Fe5 Pt5 Rh2 (C2/m); DFT-r2SCAN; E_above_hull: 91 meV atom⁻¹; atomisation energy per atom: 5.43 eV atom⁻¹; Fermi-level density of states: 0.69 per eV per atom; Sommerfeld parameter γ from the bare DOS at EF: 19.6 mJ/(mol K²); volumetric mass density: 14.4 g/cm³; DFT+SOC formation energy: -0.200 eV atom⁻¹
Cd1 Cu2 S2 Si1 Te2 (C2); DFT-r2SCAN; CV,m at 50 K: 70.4 J/(mol K); CV,m at 100 K: 124.8 J/(mol K); CV,m at 200 K: 169.6 J/(mol K); CV,m at 298 K: 184.0 J/(mol K); CV,m at 600 K: 195.2 J/(mol K); CV,m at 1000 K: 198.4 J/(mol K)
Be22 Re1 (Fd3̄m); DFT-r2SCAN; E_above_hull: 0.0 meV atom⁻¹; atomisation energy per atom: 4.03 eV atom⁻¹; Fermi-level density of states: 0.15 per eV per atom; Sommerfeld parameter γ from the bare DOS at EF: 8.0 mJ/(mol K²); volumetric mass density: 3.37 g/cm³; DFT+SOC formation energy: -0.065 eV atom⁻¹; vs measured: density = 3.304 g/cm³ (X-ray density)
Gd3Os (Pnma); DFT-r2SCAN; E_above_hull: 0.0 meV atom⁻¹; Fermi-level density of states: 0.68 per eV per atom; Sommerfeld parameter γ from the bare DOS at EF: 6.36 mJ/(mol K²); volumetric mass density: 10.06 g/cm³; DFT+SOC formation energy: -0.165 eV atom⁻¹
Cu1 Ni1 Pt1 Sn1 (Pmmm); DFT-r2SCAN; E_above_hull: 82 meV atom⁻¹; atomisation energy per atom: 4.59 eV atom⁻¹; Fermi-level density of states: 0.37 per eV per atom; Sommerfeld parameter γ from the bare DOS at EF: 3.48 mJ/(mol K²); volumetric mass density: 12.67 g/cm³; DFT+SOC formation energy: -0.208 eV atom⁻¹
Cu2 Hg1 Se2 Sn1 Te2 (C2); r²SCAN+rVV10; E_above_hull: 23 meV atom⁻¹; atomisation energy per atom: 3.09 eV atom⁻¹; Fermi-level density of states: 0.011 per eV per atom; Sommerfeld parameter γ from the bare DOS at EF: 0.24 mJ/(mol K²); volumetric mass density: 6.63 g/cm³; DFT+SOC formation energy: -0.234 eV atom⁻¹
mercuric selenide (HgSe) (Pmmn); r²SCAN+rVV10; E_above_hull: 77 meV atom⁻¹; atomisation energy per atom: 1.90 eV atom⁻¹; Fermi-level density of states: 0.001 per eV per atom; Sommerfeld parameter γ from the bare DOS at EF: 0.008 mJ/(mol K²); volumetric mass density: 8.33 g/cm³; DFT+SOC formation energy: -0.188 eV atom⁻¹; vs measured: HgSe (F-43m): cohesive energy = 344 kJ/mol (heats of formation); HgSe (sphalerite, F-43m): formation enthalpy = -0.304 eV/atom; HgSe (zincblende, F-43m): density = 8.24 g/cm³ (calculated from unit cell)
TiTaCr (Imma); PBEsol+DMFT; coefficient of the T-linear term in the electronic heat capacity: 7.800 mJ/(mol K²)